| Crystal | Method | Cell volume [Å³] | Number of formula units Z | Volume per atom [Å³] |
|---|---|---|---|---|
| low-cristobalite GaPO4 | r2SCAN meta-GGA | 335.0 | 4 | 13.96 |